Calculated properties

compound  symmetry  case  functional  remark  result
orthorhombic NpYTl2O8  No. 65  -  r2SCAN shifted to the HSE06 gap  -  refractive index na at 589 nm 2.45; b-axis refractive index at 589 nm 2.17; refractive index n in the crystallographic c direction at λ = 589 nm 2.44
trigonal ScHgRbF6  No. 149  -  r²SCAN  -  wavenumber of the lowest-lying optical phonon at the Brillouin zone centre (negative if imaginary) 41.10 cm^-1; ⟨ε∞⟩ 2.141; long-wavelength refractive index n∞ averaged over polarisation directions 1.463; ne − no -0.104
Ca2Bi2O7  Imma  electrons  r2SCAN + SOC  The undoped crystal's own electrons and holes change the coefficient by 10 μV/K or more up to 10¹⁸ per cm³ at 900 K, and the second set's often at heavier doping and lower temperature too. Those values hang on the gap, and on giving electrons and holes the same relaxation time. r2SCAN usually makes a gap too narrow. HSE06 gives these bands a gap of 1.93 eV  900 K Seebeck coefficient when doped to 1e+18 carriers per cubic centimeter -469 μV K⁻¹; 900 K Seebeck coefficient when doped to 1e+19 carriers per cubic centimeter -291 μV K⁻¹; 900 K Seebeck coefficient when doped to 1e+20 carriers per cubic centimeter -122 μV K⁻¹
orthorhombic GaLiSiO4  No. 74  -  r²SCAN  -  formation energy -2.48 eV per atom
Sc6Ni5Al  Cmmm  -  r²SCAN  -  CIE 1976 lightness 68; CIELAB a* 1; CIELAB b* (+ yellow, − blue) -5; C* 5
tetragonal Zn2Pt9Sb  No. 123  -  r²SCAN  -  unscreened plasma frequency 3.69 eV; root-mean-square Fermi velocity 3.72 ×10⁵ m/s; electrical resistivity times electron MFP 14.4 ×10⁻¹⁶ Ω m²; lowest plasma frequency ωp 2.70 eV; maximum plasma frequency 4.10 eV; product of bulk resistivity and mean free path (ρ0λ) along the optimal axis 11.7 ×10⁻¹⁶ Ω m²
amorphous P10Te64Se26  -  -  r2SCAN+rVV10  a learned potential made the glass  harmonic heat capacity at 500 K 0.233 kJ/(kg K); harmonic heat capacity at 600 K 0.234 kJ/(kg K)
triclinic C8H9NO9Zn  No. 2  -  r2SCAN+rVV10  -  C 2p orbital occupancy per atom 2.5; mean energy of the filled carbon 2p states measured from the valence band edge -4.63 eV; O 2p orbital occupancy per atom 4.8; mean energy of the filled oxygen 2p states measured from the valence band edge -3.39 eV
InAl2N3  Imm2  -  PET-OMat-S (machine-learned potential)  -  mean atomic volume 12.2 Å^3/atom
rhombohedral YTlS2  No. 166  -  r2SCAN + SOC  -  undoped electrical conductivity over relaxation time at 900 K 0.00034 ×10¹⁸ per Ω m s
monoclinic MnNaRb2O4  No. 11  substitutional Tc impurity at the Mn site, 1 of 4 replaced  HSE06  -  calculated highest occupied to lowest unoccupied eigenvalue gap 2.159 eV; highest spin magnetic moment among all atomic sites 1.637 μ_B
AuSn(0001)/rhombohedral LaAlO3(01-12)  -  -  r2SCAN+rVV10  -  closest atomic contact across the interface 2.05 Å